First-principles data

ThCr2Si2-type BaRh2As2 (I4/mmm) by r²SCAN → a-axis thermal pressure coefficient at 300 K 4.0 MPa/K, thermal pressure slope ∂P_th/∂T along b at 300 K 4.0 MPa/K, thermal pressure slope ∂P_th/∂T along c at 300 K 2.1 MPa/K